r²SCAN predicts that ordered Hf0.5Zr0.5Pd (P4/mmm, #123) has an energy above the convex hull of 97 meV atom⁻¹, a crystal binding energy relative to isolated atoms of 5.65 eV per atom, an electronic density of states at the Fermi level N(E_F) of 0.95 per eV per atom, a bare electronic specific heat coefficient γ of 4.48 mJ/(mol K²), a mass per unit volume of 10.91 g/cm³ and a heat of formation with spin-orbit effects included of -0.586 eV per atom. r²SCAN gives ZnIrRhBa (R3m, #160) an energy above the convex hull of 86 meV atom⁻¹, a crystal binding energy relative to isolated atoms of 4.33 eV per atom, an electronic density of states at the Fermi level N(E_F) of 0.75 per eV per atom, a bare electronic specific heat coefficient γ of 7.12 mJ/(mol K²), a mass per unit volume of 8.85 g/cm³ and a heat of formation with spin-orbit effects included of -0.311 eV per atom. r²SCAN gives GaRuY3 (Fmmm, #69) an energy above the convex hull of 46 meV atom⁻¹, a crystal binding energy relative to isolated atoms of 4.76 eV per atom, an electronic density of states at the Fermi level N(E_F) of 0.49 per eV per atom, a bare electronic specific heat coefficient γ of 5.75 mJ/(mol K²) and a mass per unit volume of 6.10 g/cm³. PBEsol+DMFT predicts that TiIrCoAl (F-43m) (on the lattice of HfIrCoAl) has a γ of 28.416 mJ/(mol K²). PBEsol+DMFT gives V2NbC2 (R-3m, #166) a γ of 7.470 mJ/(mol K²). r²SCAN gives ordered CuTe0.25Se0.75 (Pmn21, #31) an energy above the convex hull of 34 meV atom⁻¹, a crystal binding energy relative to isolated atoms of 3.32 eV per atom, an electronic density of states at the Fermi level N(E_F) of 0.70 per eV per atom, a bare electronic specific heat coefficient γ of 3.32 mJ/(mol K²), a mass per unit volume of 6.06 g/cm³ and a heat of formation with spin-orbit effects included of -0.141 eV per atom. r²SCAN gives Al5Fe2La (Immm, #71) an energy above the convex hull of 83 meV atom⁻¹, a crystal binding energy relative to isolated atoms of 4.19 eV per atom, an electronic density of states at the Fermi level N(E_F) of 0.42 per eV per atom, a bare electronic specific heat coefficient γ of 7.92 mJ/(mol K²) and a mass per unit volume of 4.55 g/cm³. PBEsol+DMFT gives the (010) surface plane of Ti2ScN2 (Immm, #71) (film thickness 6.2 Å) a γ of 9.075 mJ/(mol K²). r2SCAN+rVV10 gives K3SbSeS3 (R3c, #161) a C_V at 50 K of 76.8 J/(mol K), a C_V at 100 K of 136.0 J/(mol K), a C_V at 200 K of 176.0 J/(mol K), a C_V at 298 K of 188.0 J/(mol K), a C_V at 600 K of 196.8 J/(mol K) and a C_V at 1000 K of 198.4 J/(mol K). PBEsol+DMFT predicts that AgNiSc2 (P4/mmm, #123) has a γ of 7.316 mJ/(mol K²). PBEsol gives InSc2N3 (Immm, #71) a lowest optical phonon frequency at Γ (imaginary shown as negative) of 135.2 cm⁻¹, an average linear CTE at 300 K of 8.791 ppm/K, a macroscopic Grüneisen parameter at 300 K of 1.875, a molar heat capacity at constant pressure and 300 K of 120.48 J/(mol K) and an entropy at 298.15 K of 113.04 J/(mol K). r2SCAN+U gives V6BaO11 (Cmcm, #63) a vibrational entropy S_vib at T = 50 K of 14 J/(mol K), a vibrational entropy S_vib at T = 100 K of 63 J/(mol K), a vibrational entropy S_vib at T = 200 K of 193 J/(mol K), a vibrational entropy S_vib at T = 298 K of 315 J/(mol K), a vibrational entropy S_vib at T = 600 K of 585 J/(mol K) and a vibrational entropy S_vib at T = 1000 K of 805 J/(mol K). PBEsol+DMFT gives NiMg2N2 (C2/m, #12) (+1.5% isotropic strain within the (001) plane) a γ of 0.430 mJ/(mol K²). PET-MAD, harmonic, on a structure that the potential relaxed and DFT didn't predicts that CuBa2Se3 (P4/nmm, #129) has an upper-to-lower edge frequency ratio of the lowest phonon band gap (machine-learning potential, 1 if no gap) of 1.1, a zero-point energy from a machine-learned potential of 18.8 meV atom⁻¹ and a vibrational contribution to the entropy at T = 298 K (ML potential) of 274.2 J/(mol K). r2SCAN+rVV10 predicts that PaCl5 (C2/c) has a vibrational entropy S_vib at T = 50 K of 48.6 J/(mol K), a vibrational entropy S_vib at T = 100 K of 104.4 J/(mol K), a vibrational entropy S_vib at T = 200 K of 184.8 J/(mol K), a vibrational entropy S_vib at T = 298 K of 239.4 J/(mol K), a vibrational entropy S_vib at T = 600 K of 340.2 J/(mol K) and a vibrational entropy S_vib at T = 1000 K of 415.8 J/(mol K). r²SCAN gives Zr3Si (I4/mmm, #139) an energy above the convex hull of 296 meV atom⁻¹, a crystal binding energy relative to isolated atoms of 5.76 eV per atom, an electronic density of states at the Fermi level N(E_F) of 0.83 per eV per atom, a bare electronic specific heat coefficient γ of 7.84 mJ/(mol K²) and a mass per unit volume of 6.18 g/cm³. r²SCAN gives In4AgSc5 (P4/mmm, #123) an energy above the convex hull of 17 meV atom⁻¹, a crystal binding energy relative to isolated atoms of 3.75 eV per atom, an electronic density of states at the Fermi level N(E_F) of 0.61 per eV per atom, a bare electronic specific heat coefficient γ of 14.3 mJ/(mol K²) and a mass per unit volume of 6.01 g/cm³. r²SCAN gives CuPtNiMn (F-43m, #216) an energy above the convex hull of 111 meV atom⁻¹, a crystal binding energy relative to isolated atoms of 4.63 eV per atom, an electronic density of states at the Fermi level N(E_F) of 0.40 per eV per atom, a bare electronic specific heat coefficient γ of 3.76 mJ/(mol K²), a mass per unit volume of 11.91 g/cm³ and a heat of formation with spin-orbit effects included of -0.259 eV per atom. r²SCAN predicts that Mg2ScLa8 (C2/m, #12) has an energy above the convex hull of 62 meV atom⁻¹, a crystal binding energy relative to isolated atoms of 3.53 eV per atom, an electronic density of states at the Fermi level N(E_F) of 1.24 per eV per atom, a bare electronic specific heat coefficient γ of 32.0 mJ/(mol K²) and a mass per unit volume of 5.37 g/cm³. PBEsol+DMFT predicts that Mo2Ca3O7 (I4/mmm, #139) has a γ of 19.33 mJ/(mol K²). r²SCAN gives Nb2Ru3Zn2 (C2/m) an energy above the convex hull of 80 meV atom⁻¹, a crystal binding energy relative to isolated atoms of 5.20 eV per atom, an electronic density of states at the Fermi level N(E_F) of 0.49 per eV per atom, a bare electronic specific heat coefficient γ of 7.98 mJ/(mol K²) and a mass per unit volume of 9.69 g/cm³. r2SCAN+rVV10 gives TaZrSe4 (P2/m, #10) an energy above the convex hull of 38 meV atom⁻¹, a crystal binding energy relative to isolated atoms of 5.40 eV per atom, an electronic density of states at the Fermi level N(E_F) of 0.35 per eV per atom, a bare electronic specific heat coefficient γ of 5.04 mJ/(mol K²), a mass per unit volume of 6.88 g/cm³ and a heat of formation with spin-orbit effects included of -1.214 eV per atom. r²SCAN gives Ir5Ni3Fe2 (C2/m, #12) an energy above the convex hull of 31 meV atom⁻¹, a crystal binding energy relative to isolated atoms of 5.96 eV per atom, an electronic density of states at the Fermi level N(E_F) of 0.74 per eV per atom, a bare electronic specific heat coefficient γ of 17.5 mJ/(mol K²), a mass per unit volume of 16.21 g/cm³ and a heat of formation with spin-orbit effects included of -0.079 eV per atom. r2SCAN+rVV10 gives VPdTe6 (P-1, #2) an energy above the convex hull of 120 meV atom⁻¹, a crystal binding energy relative to isolated atoms of 3.27 eV per atom, an electronic density of states at the Fermi level N(E_F) of 0.41 per eV per atom, a bare electronic specific heat coefficient γ of 7.76 mJ/(mol K²), a mass per unit volume of 7.06 g/cm³ and a heat of formation with spin-orbit effects included of -0.216 eV per atom.